{"compound": "Mn3B4", "space_group": "Immm, #71", "method": "phonons alone in PBEsol, with the spins held in order, at 300 K", "resistivity due to electron-phonon scattering at 300 K [uOhm cm]": 33.83, "electronic mean free path ℓ (300 K, phonon scattering only) [nm]": 3.2, "lab value": "resistivity = 62 μΩ cm (293 K)"}